DFT results

When Sn3BiAs4 (Cmmm) is calculated with r²SCAN+rVV10, the density of electronic states at εF is 0.36 per eV per atom.
When Mo2Ni6P3 (No. 59) is calculated with r2SCAN, the density of electronic states at εF is 0.62 per eV per atom.